Simulation summary

According to DFT (r2SCAN), Rb3Y2(BO3)3 in Pna2_1 has an energy above hull of 0.0 meV/atom, a cohesive energy of 6.09 eV/atom and a density of 3.98 g/cm³.